First-principles data

With r2SCAN+DMFT at 600 K with a fixed double counting, we obtain for the titanium nickel antimonide Ti5NiSb3 in #193 a smaller of the magnetic-ion shares of the valence and conduction band edge states in DMFT, taken as 0 when no gap exists or a wide band sets it of 0.00 % and an electronic heat capacity coefficient by DMFT of 18.99 mJ/(mol K²).
Calculations on Y6FeNi intermetallic in #11 (double counting: fixed, bands: r2scan, kelvin: 600) with r2SCAN+DMFT at 600 K with a fixed double counting yield a smaller of the magnetic-ion shares of the valence and conduction band edge states in DMFT, taken as 0 when no gap exists or a wide band sets it of 0.00 % and an electronic heat capacity coefficient by DMFT of 20.8 mJ/(mol K²).